Calculated properties

We ran r2SCAN on RbP3O8 (P1) and found that its cell volume V is 224.8 Å³ and its number of formula units Z is 1.
When WNF (P-3) is calculated with r2SCAN, the cell volume V (72 atoms) is 855.4 Å³.
When Mo2Sn9S4 (P-3m1) is calculated with r2SCAN+rVV10, the cell volume V (15 atoms) is 351.3 Å³.
We ran r2SCAN on O₆RaRh₂ (#162) and found that its cell volume V (Z = 1) is 137.2 Å³.
When Bi₄Hf₅ (#87) is calculated with HSE06, the cell volume V is 469.2 Å³ and the number of formula units Z is 2.
We ran MS0 on Hf4ZnC2P (P-6m2) and found that its cell volume V (8 atoms) is 124.3 Å³.
When cubic perovskite CsF₃Yb (#221) is calculated with r2SCAN, the cell volume V is 96.75 Å³ and the number of formula units Z is 1.
We ran PET-MAD-S 1.6+D3(BJ) (machine-learned potential) on CS2 (P42/mnm) (remark: doubtful: it relaxed to a cell whose proportions differ from the given one's by over 8%) and found that its cell volume V is 159.5 Å³, its number of formula units Z is 2 and its volume per atom is 26.59 Å³.
We ran HSE06 on In₂O₆Zn₃ (#1) and found that its cell volume V (44 atoms) is 556.6 Å³.
We ran MACE-MPA-0 (machine-learned potential) on CNZr₂ (#166) and found that its cell volume V (hexagonal axes) is 151.2 Å³ and its number of formula units Z is 3.
When In6PAs5 (P3m1) is calculated with GFN1-xTB (tight binding), the cell volume V is 333.7 Å³ and the number of formula units Z is 1.
We ran PBEsol on ordered In₀.₂₅Al₀.₅Ga₀.₂₅As₀.₅Sb₀.₅ (#6) and found that its cell volume V (8 atoms) is 216.9 Å³ and its volume per atom is 27.12 Å³.